orthorhombic Ca3La3Ge4 (Amm2, orthorhombic) by r2SCAN meta-GGA → unit cell volume (20 atoms) 557.8 Å³
HgCdSSe (R3m) by DFT-LDA → unit cell volume (hexagonal axes) 309.7 Å³, number of atoms in the cell 12